Calculated properties

LaNiPdAs2 [I-4m2] | PBEsol+DMFT | electronic heat capacity coefficient γ 4.910 mJ/(mol K²)
HfZrCo₂Au₂Zn₂ [P4̄m2] | PBEsol+DMFT | electronic heat capacity coefficient γ 48.656 mJ/(mol K²)